Calculated properties

Q: What does hybrid DFT (HSE06) give for Tl2Si2O5 (P63/mmc)?
A: The volume of the conventional unit cell (Z = 6) is 1132 Å³.

Q: What does DFT (r2SCAN) give for half-Heusler HoNiSb?
A: The volume of the conventional unit cell (Z = 4) is 248.4 Å³.

Task: estimate the DFT-PBE result for In2GeSiO7 (Pm, no. 6).
Answer: volume of the conventional unit cell (Z = 2) 282.0 Å³

Q: What does PET-OMat-S+D3(BJ) (machine-learned potential) give for YTiBr2Cl4 (P1)?
A: The volume of the conventional unit cell (8 atoms) is 224.0 Å³ and the volume per atom is 28.00 Å³.

Task: estimate the rVV10 result for GeBi3SbTe7 (P3m1, no. 156).
Answer: volume of the conventional unit cell (Z = 1) 412.3 Å³

Task: estimate the hybrid DFT (HSE06) result for MnGa2 (P6/mmm, no. 191).
Answer: volume of the conventional unit cell (3 atoms) 51.31 Å³

Q: What does optB88-vdW give for TiHfGe2Si2 (C2, no. 5)?
A: The volume of the conventional unit cell (12 atoms) is 199.6 Å³.

Q: What does DFT-PBEsol give for cesium hexafluoroscandate (Fm-3m, no. 225)?
A: The volume of the conventional unit cell is 876.8 Å³ and the number of atoms in the cell is 40.

Task: estimate the DFT (r2SCAN) result for Ga6Ge5 (R-3c, no. 167).
Answer: volume of the conventional unit cell (hexagonal axes) 1331 Å³, number of atoms in the cell 66 and volume per atom 20.16 Å³

Q: What does DFT-PBEsol give for Ag2CuSbTe4 (I-42m)?
A: The volume of the conventional unit cell is 484.8 Å³ and the number of atoms in the cell is 16.

Task: estimate the TM result for TiGe (P63/mmc, no. 194).
Answer: volume of the conventional unit cell (4 atoms) 68.26 Å³

Q: What does DFT-PBEsol give for Re3Pt12Co (P4/mmm, no. 123)?
A: The volume of the conventional unit cell (16 atoms) is 234.4 Å³.

Q: What does DFT (r2SCAN) give for Dy3AgGeS7 (P63, no. 173)?
A: The volume of the conventional unit cell (Z = 2) is 498.2 Å³.

Q: What does vdW-DF give for Ag2HgGeS4 (I-42m)?
A: The volume of the conventional unit cell (16 atoms) is 404.2 Å³.

Task: estimate the DFT-PBE result for marcasite-type nickel diantimonide.
Answer: volume of the conventional unit cell (Z = 2) 129.5 Å³ and volume per atom 21.59 Å³

Task: estimate the DFT (r2SCAN) result for Ta4SiS2 (I4/mcm, no. 140).
Answer: volume of the conventional unit cell (28 atoms) 463.7 Å³